{"compound": "HfTaNbSi6", "space_group": "P2", "method": "HSE06", "cell volume V [Å³]": 134.0, "number of atoms in the cell": 9}
{"compound": "CuGe4Te5", "space_group": "I4/mmm", "method": "r²SCAN+rVV10", "cell volume V [Å³]": 493.6, "number of atoms in the cell": 20}